First-principles data

crystal & symmetry & system & theory & result \\
\hline
HfNb3N2 & P4mm & on the lattice of HfW3N2 & r2SCAN & mean nearest-neighbour distance 2.181 Å; mean first-shell distance at the Nb site 2.201 Å \\
Pd$_{8}$AuIn$_{2}$ intermetallic & Immm & (001) surface, 6.0 Å thick & r2SCAN & mean nearest-neighbour distance 2.698 Å; slab thickness between the outermost nuclei 4.644 Å; shortest interatomic distance 2.659 Å \\
TiAg intermetallic & Pm$\bar{3}$m & keeping the TiCo lattice & r2SCAN & mean nearest-neighbour distance 2.587 Å; mean distance d$_{avg}$ of the 8 nearest atoms from the Ag site 2.587 Å \\
lanthanum platinum lead silicide LaPtPb$_{2}$Si & I4mm & under uniaxial strain of +2.4% in the [110] direction, other dimensions fixed & r2SCAN & mean nearest-neighbour distance 2.732 Å; minimum distance from Pb to its nearest neighbors 2.806 Å; maximum first-shell Pb–neighbour separation r$_{max}$ 2.962 Å \\